Simulation summary

When triclinic SnGe₂SiSeS₇ (space group P1, No. 1) is calculated with PET-OMat-S (machine-learned potential), the unit cell volume (12 atoms) is 322.6 Å³.

We ran revTPSS on isoferroplatinum (FePt₃) and found that its volume of the unit cell (Z = 1) is 57.36 Å³.

We ran DFT-r2SCAN on orthorhombic BaScZn₄ (space group Pmmm, No. 47) and found that its conventional cell volume (Z = 1) is 130.2 Å³.

When CuAu-ordered Ga2AsSb (space group P-4m2) is calculated with vdW-DF-cx, the conventional cell volume is 105.8 Å³ and the number of formula units Z is 1.

We ran r2SCAN+rVV10 on triclinic C₅H₆AuCl₂N₁₁ (space group P1̄, No. 2) and found that its cell volume is 620.5 Å³ and its number of formula units Z is 2.

We ran DFT-r2SCAN on cubic Lu₂SnS₄ (space group Fd3̄m, No. 227) and found that its unit cell volume (Z = 8) is 1467 Å³.

When tetragonal TeO₃ (space group P4₂/mnm, No. 136) is calculated with r2SCAN+rVV10, the unit cell volume (Z = 4) is 187.0 Å³ and the volume per atom is 11.69 Å³.

When trigonal Sr₉Sn₃O₂ (space group P3̄m1, No. 164) is calculated with DFT-r2SCAN, the unit-cell volume is 427.7 Å³ and the number of formula units Z is 1.

When cubic Rb₂NaTlF₆ (space group Fm3̄m, No. 225) is calculated with DFT-r2SCAN, the cell volume V (Z = 4) is 680.0 Å³.

When monoclinic PtAgCu₂ (space group C2/m, No. 12) is calculated with DFT-PBEsol, the unit cell volume (8 atoms) is 110.6 Å³ and the volume per atom is 13.83 Å³.

We ran PET-OMAD-S (machine-learned potential) on cubic Sc₆Sn₂O (space group Fm3̄m, No. 225) and found that its cell volume is 689.8 Å³, its number of formula units Z is 4 and its volume per atom is 19.16 Å³.

When orthorhombic ThHgPo₃ (space group Cmcm, No. 63) is calculated with r2SCAN+rVV10, the unit-cell volume (20 atoms) is 695.8 Å³.

We ran PET-MAD-S 1.6 (machine-learned potential) on zinc-blende CdTe (space group F4̄3m, No. 216) and found that its volume of the conventional unit cell (Z = 4) is 281.6 Å³.

We ran r2SCAN+rVV10 on K4TiO4 (space group P-1) and found that its cell volume (Z = 2) is 334.7 Å³.

When TaBO4 (space group I41/amd) is calculated with DFT-HSE06, the unit cell volume is 211.2 Å³ and the number of formula units Z is 4.

We ran DFT-PBEsol on tetragonal In₄AlPBi₄ (space group I4̄m2, No. 119) and found that its conventional cell volume is 678.2 Å³, its number of formula units Z is 2 and its volume per atom is 33.91 Å³.